Simulation summary

Sc2HfIn (space group P21/m) by DFT-r2SCAN → magnetisation 0.14 T, spin polarisation at Fermi level 19 %
AuCo2Y3 (space group No. 123) by DFT-r2SCAN → volume 20.7 Å³ per atom
Ni6GeSi (space group P4/mmm) by DFT-r2SCAN → mean surface energy of the equilibrium shape 2.118 J/m², flatness of the equilibrium shape 1.01, elongation of the equilibrium shape 1, sphericity of the equilibrium shape 0.93, formation energy of a 5 nm particle -0.157 eV per atom
A-type Y2O3, point defect Mg_Y by r2SCAN with HSE06 band edges (remark: further charges may be stable) → zero phonon line (electron capture at charge 0) 4.73 eV, relaxation energy (electron capture at charge 0) 1.43 eV, mean phonon energy (electron capture at charge 0) 46 meV, lower bound on the Huang Rhys factor (electron capture at charge 0) 31.2, classical barrier to nonradiative capture (electron capture at charge 0) 1.92 eV, emission peak if radiative (electron capture at charge 0) 3.31 eV
Au2Cu (space group No. 12) by DFT-r2SCAN → unscreened plasma energy of free electrons 8.03 eV, least unscreened plasma energy over polarisations 7.68 eV, plasmonic quality −ε1/ε2 at 633 nm 1.4, sunlight absorbed by an opaque piece 22 %, daylight through a 10 nm film 43 %, width of hyperbolic range 0.00 eV
chalcopyrite AgGaSe2 (space group I-42d), Se on Ga's site by r2SCAN with HSE06 band edges → zero phonon line (hole capture at charge -1) 0.80 eV, relaxation energy (hole capture at charge -1) 0.24 eV, mean phonon energy (hole capture at charge -1) 14 meV, classical barrier to nonradiative capture (hole capture at charge -1) 0.32 eV, emission peak if radiative (hole capture at charge -1) 0.56 eV, emission width at 300 K (hole capture at charge -1) 0.27 eV
CuTl2LiS2 (space group No. 72) by r2SCAN+rVV10 shifted to the HSE06 gap → computed onset above band gap 0.61 eV, onset of direct absorption at 10 per μm 2.14 eV, direct absorption at 589 nm 8.7 per μm, efficiency of an ideal solar cell 0.5 μm thick by direct absorption 16.3 %
OsAg2RbBr8 (space group No. 2) by r2SCAN+rVV10 → electrons per atom (filled shells, Rb 4p) 6.0, band centre from the Fermi level (filled shells, Rb 4p) -10.21 eV, electrons per atom (filled shells, Ag 4d) 9.8, band centre from the Fermi level (filled shells, Ag 4d) -2.81 eV, electrons per atom (filled shells, Os 5d) 6.2, band centre from the Fermi level (filled shells, Os 5d) -3.55 eV